{"compound": "monoclinic indium tantalate", "system": "indium monovacancy (VIn)", "method": "hybrid DFT (HSE06)", "remark": "further charges may be stable", "(+2/+1) charge transition level above the VBM [eV]": 1.26, "(+2/+1) charge transition level below the CBM [eV]": 4.04, "(+1/-1) charge transition level above the VBM [eV]": 1.55, "(+1/-1) charge transition level below the CBM [eV]": 3.75, "(-1/-3) charge transition level above the VBM [eV]": 1.62, "(-1/-3) charge transition level below the CBM [eV]": 3.68}
{"compound": "SrLaAsSe", "space_group": "R3m", "system": "Se vacancy", "method": "hybrid DFT (HSE06)", "remark": "further charges may be stable", "(+2/+1) charge transition level above the VBM [eV]": 0.82, "(+2/+1) charge transition level below the CBM [eV]": 0.55}
{"compound": "β-Sr2SiO4", "space_group": "P21/c", "system": "N on O's site, site 4e at 0.29 0.0 0.57", "method": "r2SCAN with HSE06 band edges", "acceptor ionization energy (0/-1) [eV]": 2.98, "(0/-1) charge transition level below the CBM [eV]": 3.35}
{"compound": "β-gallium oxide", "system": "substitutional sulfur on the oxygen site paired with substitutional germanium on the gallium site (SO–GeGa)", "method": "PBE0", "(+3/+1) charge transition level above the VBM [eV]": 1.52}
{"compound": "chalcopyrite silver gallium selenide", "system": "gallium antisite on the selenium site (GaSe)", "method": "r2SCAN+rVV10 with HSE06 band edges", "remark": "further charges may be stable", "(+3/+1) charge transition level above the VBM [eV]": 0.01, "(+3/+1) charge transition level below the CBM [eV]": 1.43, "(+1/0) charge transition level above the VBM [eV]": 0.75, "donor ionization energy (+1/0) [eV]": 0.69, "acceptor ionization energy (0/-1) [eV]": 1.05, "(0/-1) charge transition level below the CBM [eV]": 0.38}
{"compound": "Cs3AsS4", "space_group": "Pnma", "system": "Mo on As's site", "method": "hybrid DFT (HSE06)", "(+1/0) charge transition level above the VBM [eV]": 1.87, "donor ionization energy (+1/0) [eV]": 1.61, "acceptor ionization energy (0/-1) [eV]": 2.94, "(0/-1) charge transition level below the CBM [eV]": 0.53}
{"compound": "ordered CuAlTe0.5Se1.5", "space_group": "C2", "system": "tellurium monovacancy (VTe)", "method": "hybrid DFT (HSE06)", "(+2/0) charge transition level above the VBM [eV]": 0.49, "(+2/0) charge transition level below the CBM [eV]": 1.60, "acceptor ionization energy (0/-1) [eV]": 1.51, "(0/-1) charge transition level below the CBM [eV]": 0.58, "(-1/-2) charge transition level above the VBM [eV]": 1.77, "(-1/-2) charge transition level below the CBM [eV]": 0.32}
{"compound": "wurtzite gallium nitride", "space_group": "P6_3mc", "system": "interstitial lithium paired with substitutional manganese on the gallium site (Li_{i}–Mn_{Ga})", "method": "DFT (r2SCAN)", "(+2/+1) charge transition level above the VBM [eV]": 0.38, "(+1/0) charge transition level above the VBM [eV]": 0.93}
{"compound": "RbLiHfS3", "space_group": "Cmcm", "system": "sulfur interstitial (S_{i})", "method": "hybrid DFT (HSE06)", "(+2/+1) charge transition level above the VBM [eV]": 0.17, "(+2/+1) charge transition level below the CBM [eV]": 2.34, "(-1/-2) charge transition level above the VBM [eV]": 2.45, "(-1/-2) charge transition level below the CBM [eV]": 0.06}
{"compound": "delta-germanium disulfide", "system": "substitutional gallium on the germanium site (GaGe)", "method": "hybrid DFT (HSE06)", "remark": "further charges may be stable", "(+1/0) charge transition level above the VBM [eV]": 0.37, "donor ionization energy (+1/0) [eV]": 2.99, "acceptor ionization energy (0/-1) [eV]": 0.67, "(0/-1) charge transition level below the CBM [eV]": 2.69}
{"compound": "AcBi3S6", "space_group": "P2_1/m", "system": "bismuth antisite on the sulfur site (BiS), site multiplicity 2, Wyckoff letter e, coordinates 0.1 0.25 0.93", "method": "DD-RSH-CAM", "remark": "further charges may be stable", "(+3/0) charge transition level above the VBM [eV]": 0.70, "(+3/0) charge transition level below the CBM [eV]": 1.39, "acceptor ionization energy (0/-1) [eV]": 0.82, "(0/-1) charge transition level below the CBM [eV]": 1.27}
{"compound": "NbO(AsO4)", "space_group": "P4/n", "system": "F on O's site, site 2c at 0.25 0.25 0.73", "method": "r2SCAN with HSE06 band edges", "remark": "further charges may be stable", "(+1/0) charge transition level above the VBM [eV]": 4.02}